Simulation summary

We ran optB88-vdW on Sc3RuGa2Al3 (space group P31m) and found that its density of states within about 0.4 eV of the Fermi level is 0.558 states/eV per atom.
When Se(Te) (4-fold site) in Rh3 Te8 (space group #148) (substituted fraction x = 1/24) is calculated with HSE06, the density of states within about 0.4 eV of the Fermi level is 0.256 states/eV per atom.
We ran r2SCAN on Ba(La) (14-fold site) in Al3 Ga1 La3 (space group #2) (substituted fraction x = 1/12) (remark: doubtful: the cells may differ in a second way, such as a distortion that only some of them made, so their differences needn't come from the stated change) and found that its density of states within about 0.4 eV of the Fermi level is 0.753 states/eV per atom.
When Ti3VC2P2 (space group P-3m1) is calculated with r2SCAN-L, the density of states within about 0.4 eV of the Fermi level is 0.452 states/eV per atom.
We ran WC on Al1 C2 Hf4 Sb1 (space group #187) and found that its density of states within about 0.4 eV of the Fermi level is 0.377 states/eV per atom.
We ran optB88-vdW on V(Ti)× (site 1 of 2) in Al1 C2 S1 Ti4 (space group #187) (supercell size: 32 atoms) and found that its density of states within about 0.4 eV of the Fermi level is 0.413 states/eV per atom.
We ran PBEsol+SOC on Cu1 Gd2 O4 (space group #139) and found that its density of states within about 0.4 eV of the Fermi level is 0.184 states/eV per atom, its largest spin moment on one atom is 6.730 μB and its largest orbital moment on one atom, in size is 0.018 μB.
We ran PBEsol on Mo3 Ta2 W3 (space group #59) (2:2 superlattice) and found that its density of states within about 0.4 eV of the Fermi level is 0.441 states/eV per atom, its shear modulus (Hill average) is 124.8 GPa, its Young's modulus (Hill average) is 325.9 GPa, its Poisson's ratio (Hill average) is 0.305, its longitudinal speed of sound in a polycrystal is 5.337 km/s and its transverse speed of sound in a polycrystal is 2.825 km/s.
We ran r2SCAN on N(O) (next to 2 Bi and 2 In) in Bi1 In2 O5 (space group #15) (substituted fraction x = 1/20) (remark: doubtful: the average over energy may be far from the value at the Fermi level itself, and can even change the other way) and found that its density of states within about 0.4 eV of the Fermi level is 0.153 states/eV per atom.
We ran AM05 on Co1 Pd2 Sc4 Zn1 (space group #166) and found that its density of states within about 0.4 eV of the Fermi level is 0.687 states/eV per atom.
We ran r2SCAN+SOC on Fe1 Hf6 Se2 (space group #157) and found that its density of states within about 0.4 eV of the Fermi level is 0.606 states/eV per atom.
When Ag3 Pt5 (space group #38) is calculated with AM05, the density of states within about 0.4 eV of the Fermi level is 0.853 states/eV per atom.